{"compound": "tetragonal Mo5B2P", "space_group": "No. 140", "method": "r2SCAN", "n(Mo 4d) per atom summed over filled states": 5.2, "occupied Mo 4d band centre relative to E_F [eV]": -3.51, "n(B 2p) per atom summed over filled states": 2.5, "occupied B 2p band centre relative to E_F [eV]": -4.65, "n(P 3p) per atom summed over filled states": 3.4, "occupied P 3p band centre relative to E_F [eV]": -5.86}
{"compound": "monoclinic Sc2HfTiP4", "space_group": "No. 10", "method": "r2SCAN", "magnitude of the Ti quadrupole coupling constant [MHz]": 5.16, "maximum titanium nuclear quadrupole resonance (NQR) frequency [MHz]": 1.09}
{"compound": "Fm-3m Ag(111) on an I-42d SiO2(101) substrate", "method": "r²SCAN+rVV10", "minimum interfacial distance [angstrom]": 2.27}
{"compound": "CuAuIn", "space_group": "Imma", "method": "PBEsol", "remark": "doubtful", "density of states within about 0.2 eV of the Fermi energy [states/eV per atom]": 0.254}
{"compound": "monoclinic C6H4N4O3Zn", "space_group": "No. 14", "system": "vacancy on the N sublattice (VN), site 4e at 0.36 0.02 0.89", "method": "DD-RSH-CAM", "remark": "further charges may be stable", "(+1/0) donor level above the valence band [eV]": 4.42, "(+1/0) donor level below the conduction band [eV]": 1.59}
{"compound": "monoclinic La4Bi2SbN2", "space_group": "No. 12", "method": "r²SCAN+rVV10", "Fermi-level DOS projected onto N 2p orbitals (per eV per N atom)": 0.018}
{"compound": "Cu2ZnSnS4", "space_group": "I-42m", "system": "+0.75% uniaxial strain along [110]", "method": "BEEF-vdW", "strain energy [meV/atom]": 0.255, "uniaxial stress σ (positive in tension) [GPa]": 0.578}
{"compound": "GdMo16O44", "space_group": "P1", "method": "r²SCAN+U", "shortest Mo–O bond length [angstrom]": 1.74, "shortest Gd–O bond length [angstrom]": 2.33}
{"compound": "orthorhombic V2RuIr5", "space_group": "No. 55", "method": "r2SCAN", "DOS(E_F) (with SOC) [per eV per atom]": 0.61, "cohesive energy with SOC [eV/atom]": 6.40}
{"compound": "tetragonal ZrTa2Al4", "space_group": "No. 139", "method": "PBEsol+SOC", "relative increase in electrical resistivity with temperature at 300 K [% per K]": 0.37, "electrical resistivity at 77 K [μΩ·cm]": 7.2, "electronic mean free path λ at T = 300 K weighted by contribution to the current [nm]": 15, "Drude lifetime τ_D at T = 300 K [fs]": 33, "electronic thermal conductivity κ_e at 300 K estimated using the Wiedemann-Franz law [W/(m·K)]": 15, "plasma frequency ω_p [eV]": 1.8}
{"compound": "monoclinic TiCrB", "space_group": "No. 12", "method": "r2SCAN", "ε″ (interband, 3 eV)": 20, "ε″ (interband, 5 eV)": 11}
{"compound": "monoclinic Ga(SeO4)F", "space_group": "No. 15", "method": "QSGW", "lowest direct quasiparticle bandgap at the QSGW level [eV]": 8.04}
{"compound": "R-3m SrCN2(01-12) deposited on R-3m CaCN2(11-20)", "method": "r²SCAN+rVV10 with HSE06 band edges", "valence band discontinuity ΔE_v (positive if higher in the film) [eV]": 0.28, "conduction band discontinuity ΔE_c (positive if higher in the film) [eV]": -0.16}
{"compound": "Li2Lu3HfTa2O11N", "space_group": "P1", "method": "an optimally tuned hybrid with spin-orbit coupling", "calculated band gap [eV]": 5.47}
{"compound": "ternary skutterudite Rh2Ge3Se3", "space_group": "R-3", "system": "(01-12) surface, ending in Se over Ge, from the bulk band edges", "method": "r2SCAN", "surface ionization potential [eV]": 4.80}
{"compound": "rhombohedral KLi2ScCl6", "space_group": "No. 146", "method": "r2SCAN", "Bader volume averaged over K sites [Å^3]": 20.5, "Bader volume averaged over Li sites [Å^3]": 3.9, "Bader volume averaged over Sc sites [Å^3]": 9.8, "Bader volume averaged over Cl sites [Å^3]": 32.9}
{"compound": "monoclinic TlOsTaO6", "space_group": "No. 8", "method": "r²SCAN shifted to the HSE06 gap", "calculated absorption onset relative to the band gap [eV]": 0.14, "energy at which direct absorption first reaches 10 per micrometre [eV]": 1.12, "direct-transition absorption coefficient α(589 nm) [per μm]": 13, "photovoltaic efficiency limit of a 0.5 μm film from direct optical transitions [%]": 25.5}
{"compound": "Fm-3m Au(111) on a P4/mmm PdHg(101) substrate, fit 3", "method": "r²SCAN+rVV10", "interfacial work of separation [J/m2]": 2.33, "minimum interfacial distance [angstrom]": 2.87, "ΔΦ (film relative to the substrate) [eV]": 0.526}
{"compound": "NaMgPS4", "space_group": "I-4", "method": "r²SCAN+rVV10", "formation energy from the elements [eV/atom]": -0.94}
{"compound": "orthorhombic CuScSnSe3", "space_group": "No. 62", "method": "r2SCAN", "calculated minimum direct band gap [eV]": 1.50, "calculated energy gap including spin-orbit interaction [eV]": 1.34}
{"compound": "triclinic Li3Cu3P2S8", "space_group": "No. 1", "method": "r2SCAN", "formation energy from the elements [eV/atom]": -0.75}
{"compound": "orthorhombic Rh3Pt3B2", "space_group": "No. 63", "method": "r2SCAN", "V_zz(B) [×10²¹ V/m²]": -0.59, "magnitude of the B quadrupole coupling constant [MHz]": 0.578, "maximum boron nuclear quadrupole resonance (NQR) frequency [MHz]": 0.289}
{"compound": "Al4Sb3As", "space_group": "R-3m", "method": "PET-OMAD-S (machine-learned potential)", "cell volume per atom [A^3/atom]": 21.7}
{"compound": "Na2CdCl4", "space_group": "Pbam", "system": "(010) surface, ending in Cl over Cd, from the bulk band edges", "method": "HSE06", "surface ionization potential [eV]": 8.31}